Computed values

formula; space group; system; functional; electronic heat capacity coefficient γ [mJ/(mol K²)]
monoclinic Cu₃Ni₄Co; P2/m, #10; -; PBEsol+DMFT; 102.72
orthorhombic Rh₂TaB₄; Immm, #71; uniaxial strain ε = -1.5% along [001]; PBEsol+DMFT; 3.969